At the DFT (r2SCAN) level, tetragonal CrMo6W (P4/mmm, No. 123) shows a plasma frequency of 5.27 eV, a rms Fermi velocity of 5.83 ×10⁵ m/s, a resistivity times mean free path of 11.2 ×10⁻¹⁶ Ω m², a lowest plasma frequency of 5.25 eV, a highest plasma frequency of 5.29 eV and a resistivity times mean free path along best axis of 10.8 ×10⁻¹⁶ Ω m². At the r²SCAN+rVV10 level, hexagonal MoVS4 (P-6m2, No. 187) shows a plasma frequency of 0.58 eV, a rms Fermi velocity of 1.32 ×10⁵ m/s, a resistivity times mean free path of 227 ×10⁻¹⁶ Ω m², a lowest plasma frequency of 0.28 eV, a highest plasma frequency of 0.68 eV and a resistivity times mean free path along best axis of 162 ×10⁻¹⁶ Ω m². According to DFT (r2SCAN), orthorhombic Ga2PdZr (Pnma, No. 62) has a plasma frequency of 1.42 eV, a rms Fermi velocity of 3.18 ×10⁵ m/s, a resistivity times mean free path of 83.5 ×10⁻¹⁶ Ω m², a lowest plasma frequency of 1.19 eV, a highest plasma frequency of 1.73 eV and a resistivity times mean free path along best axis of 59.6 ×10⁻¹⁶ Ω m². According to r²SCAN+U, triclinic IrCoCuO6 (P-1, No. 2) has a plasma frequency of 0.67 eV, a rms Fermi velocity of 0.64 ×10⁵ m/s, a resistivity times mean free path of 77.1 ×10⁻¹⁶ Ω m², a lowest plasma frequency of 0.48 eV, a highest plasma frequency of 0.89 eV and a resistivity times mean free path along best axis of 49.6 ×10⁻¹⁶ Ω m². According to DFT (r2SCAN), tetragonal IrRh2Y3 (P4/mmm, No. 123) has a plasma frequency of 3.82 eV, a rms Fermi velocity of 5.52 ×10⁵ m/s, a resistivity times mean free path of 20.8 ×10⁻¹⁶ Ω m², a lowest plasma frequency of 3.53 eV, a highest plasma frequency of 4.35 eV and a resistivity times mean free path along best axis of 16.5 ×10⁻¹⁶ Ω m². At the DFT (r2SCAN) level, orthorhombic Fe5MnTi6 (Cmmm, No. 65) shows a plasma frequency of 4.27 eV, a rms Fermi velocity of 6.45 ×10⁵ m/s, a resistivity times mean free path of 17.6 ×10⁻¹⁶ Ω m², a lowest plasma frequency of 4.08 eV, a highest plasma frequency of 4.37 eV and a resistivity times mean free path along best axis of 16.8 ×10⁻¹⁶ Ω m². At the DFT (r2SCAN) level, orthorhombic GaIr2Ni5 (Fmmm, No. 69) shows a plasma frequency of 4.36 eV, a rms Fermi velocity of 2.87 ×10⁵ m/s, a resistivity times mean free path of 9.16 ×10⁻¹⁶ Ω m², a lowest plasma frequency of 4.03 eV, a highest plasma frequency of 4.74 eV and a resistivity times mean free path along best axis of 7.88 ×10⁻¹⁶ Ω m². According to DFT (r2SCAN), tetragonal Al5Ga3Ca2 (P-4m2, No. 115) has a plasma frequency of 4.59 eV, a rms Fermi velocity of 8.10 ×10⁵ m/s, a resistivity times mean free path of 20.6 ×10⁻¹⁶ Ω m², a lowest plasma frequency of 2.59 eV, a highest plasma frequency of 5.31 eV and a resistivity times mean free path along best axis of 15.9 ×10⁻¹⁶ Ω m². According to r²SCAN+rVV10, hexagonal PaRbPo3 (P63/mmc, No. 194) has a plasma frequency of 0.60 eV, a rms Fermi velocity of 1.99 ×10⁵ m/s, a resistivity times mean free path of 344 ×10⁻¹⁶ Ω m², a lowest plasma frequency of 0.52 eV, a highest plasma frequency of 0.63 eV and a resistivity times mean free path along best axis of 297 ×10⁻¹⁶ Ω m². At the DFT (r2SCAN) level, tetragonal NiCoCaAs2 (I-4m2, No. 119) shows a plasma frequency of 3.94 eV, a rms Fermi velocity of 5.16 ×10⁵ m/s, a resistivity times mean free path of 17.8 ×10⁻¹⁶ Ω m², a lowest plasma frequency of 3.85 eV, a highest plasma frequency of 4.13 eV and a resistivity times mean free path along best axis of 16.2 ×10⁻¹⁶ Ω m². According to r²SCAN+rVV10, orthorhombic PtLaBaTe3 (Cmcm, No. 63) has a plasma frequency of 1.94 eV, a rms Fermi velocity of 3.08 ×10⁵ m/s, a resistivity times mean free path of 42.0 ×10⁻¹⁶ Ω m², a lowest plasma frequency of 1.36 eV, a highest plasma frequency of 2.72 eV and a resistivity times mean free path along best axis of 21.6 ×10⁻¹⁶ Ω m². According to DFT (r2SCAN), trigonal Ti3HfN2 (P-3m1, No. 164) has a plasma frequency of 2.69 eV, a rms Fermi velocity of 1.99 ×10⁵ m/s, a resistivity times mean free path of 14.9 ×10⁻¹⁶ Ω m², a lowest plasma frequency of 2.46 eV, a highest plasma frequency of 2.80 eV and a resistivity times mean free path along best axis of 14.1 ×10⁻¹⁶ Ω m². At the DFT (r2SCAN) level, Mo2Mn3Fe (P63/mmc) shows a plasma frequency of 2.48 eV, a rms Fermi velocity of 1.99 ×10⁵ m/s, a resistivity times mean free path of 17.1 ×10⁻¹⁶ Ω m², a lowest plasma frequency of 2.30 eV, a highest plasma frequency of 2.82 eV and a resistivity times mean free path along best axis of 13.0 ×10⁻¹⁶ Ω m². According to DFT (r2SCAN), trigonal ZrHfS (P3m1, No. 156) has a plasma frequency of 3.20 eV, a rms Fermi velocity of 5.39 ×10⁵ m/s, a resistivity times mean free path of 27.9 ×10⁻¹⁶ Ω m², a lowest plasma frequency of 2.72 eV, a highest plasma frequency of 3.99 eV and a resistivity times mean free path along best axis of 20.3 ×10⁻¹⁶ Ω m². At the DFT (r2SCAN) level, Zn5Ga3 (I-4m2) shows a plasma frequency of 10.20 eV, a rms Fermi velocity of 15.0 ×10⁵ m/s, a resistivity times mean free path of 7.38 ×10⁻¹⁶ Ω m², a lowest plasma frequency of 9.41 eV, a highest plasma frequency of 10.57 eV and a resistivity times mean free path along best axis of 6.94 ×10⁻¹⁶ Ω m². At the DFT (r2SCAN) level, Hf2Rh3In (P-3m1) shows a plasma frequency of 3.47 eV, a rms Fermi velocity of 3.23 ×10⁵ m/s, a resistivity times mean free path of 14.3 ×10⁻¹⁶ Ω m², a lowest plasma frequency of 3.39 eV, a highest plasma frequency of 3.63 eV and a resistivity times mean free path along best axis of 12.9 ×10⁻¹⁶ Ω m².